Task: estimate the PET-OMAD-S (machine-learned potential) result for AlB2-type ScB2 (space group P6/mmm).
Answer: S at 298.15 K 34.62 J/(mol K)

Task: estimate the PET-OMAD-S (machine-learned potential) result for Al4AsP3 (space group P3m1).
Answer: S at 298.15 K 188.56 J/(mol K)

Task: estimate the DFT-r2SCAN result for B2PSb (space group R3m).
Answer: S at 298.15 K 60.48 J/(mol K)

Task: estimate the DFT-PBEsol result for beta-beryllium nitride (Be3N2).
Answer: S at 298.15 K 40.365 J/(mol K)
Experimentally, Be3N2 (α, cubic, Ia-3) has a standard entropy of 8.16 cal/(mol K) (298 K).

Task: estimate the DFT-r2SCAN result for vanadium monosulfide (VS) (space group P-6m2).
Answer: S at 298.15 K 39.30 J/(mol K)
Measurements on VS (phase not stated) find a standard entropy of 60.7 J/(mol K) (298 K).

Task: estimate the DFT-PBEsol result for Al3GaPAs3 (space group R3m).
Answer: S at 298.15 K 217.52 J/(mol K)

Q: What does DFT-PBEsol give for hexagonal sodium antimonide (Na3Sb) (space group P63/mmc)?
A: The S at 298.15 K is 169.92 J/(mol K).
Measurements on Na3Sb (P63/mmc) find a standard entropy of 176.2 J/(mol K) (298 K).

Task: estimate the DFT-r2SCAN result for Zr2S (space group P-3m1).
Answer: S at 298.15 K 87.03 J/(mol K)

Q: What does DFT-r2SCAN give for MgCd2S3 (space group P-3m1)?
A: The S at 298.15 K is 202.02 J/(mol K).

Task: estimate the PET-OMAD-S (machine-learned potential) result for CaLaAsTe (space group R3m).
Answer: S at 298.15 K 165.08 J/(mol K)

Q: What does PET-OMAD-S (machine-learned potential) give for Ir (space group R-3m)?
A: The S at 298.15 K is 34.80 J/(mol K).
In experiments on Ir (Fm-3m), the standard entropy is 8.5 cal/(mol K) (298 K).

Q: What does DFT-r2SCAN give for BaCaS2 (space group R-3m)?
A: The S at 298.15 K is 135.08 J/(mol K).

Q: What does DFT-PBEsol give for NiAs-type barium oxide (BaO) (space group P63/mmc)?
A: The S at 298.15 K is 67.88 J/(mol K).
As measured, BaO (Fm-3m) has a standard entropy of 70.42 J/(mol K) (298 K).

Task: estimate the PET-OMAD-S (machine-learned potential) result for TiRu2Ge (space group P4/mmm).
Answer: S at 298.15 K 110.64 J/(mol K)

Q: What does PET-OMAD-S (machine-learned potential) give for ScAgTe2 (space group P-3m1)?
A: The S at 298.15 K is 177.36 J/(mol K).

Task: estimate the DFT-r2SCAN result for CaAl2C2 (space group P-3m1).
Answer: S at 298.15 K 71.10 J/(mol K)

Q: What does DFT-PBEsol give for wurtzite GaP (space group P63mc)?
A: The S at 298.15 K is 52.82 J/(mol K).
When GaP (cubic, F-43m) is measured, the standard entropy is 52.3 J/(mol K) (298 K).

Task: estimate the PET-OMAD-S (machine-learned potential) result for B4P2AsSb (space group P-4m2).
Answer: S at 298.15 K 118.40 J/(mol K)

Task: estimate the DFT-PBEsol result for Sr3STe2 (space group P-3m1).
Answer: S at 298.15 K 253.26 J/(mol K), mean high-frequency relative permittivity 5.922, mean long-wavelength refractive index 2.433 and optical anisotropy Δn (ne − no) -0.019

Task: estimate the DFT-r2SCAN result for AuAlS2 (space group R-3m).
Answer: S at 298.15 K 114.92 J/(mol K)

Task: estimate the PET-OMAD-S (machine-learned potential) result for scandium oxysulfide (Sc2O2S) (space group P-3m1).
Answer: S at 298.15 K 92.75 J/(mol K)
Experiment gives Sc2O2S (hexagonal, P63/mmc) a standard entropy of 90.8 J/(mol K) (298 K).

Task: estimate the DFT-r2SCAN result for Al3As2Sb (space group P3m1).
Answer: S at 298.15 K 171.84 J/(mol K)

Task: estimate the DFT-r2SCAN result for cinnabar-type mercury selenide (HgSe).
Answer: S at 298.15 K 100.66 J/(mol K)
Measurements on HgSe (sphalerite, F-43m) find a standard entropy of 99.035 J/(mol K) (298 K).

Q: What does DFT-PBEsol give for Ga2BiAs (space group R3m)?
A: The S at 298.15 K is 159.56 J/(mol K).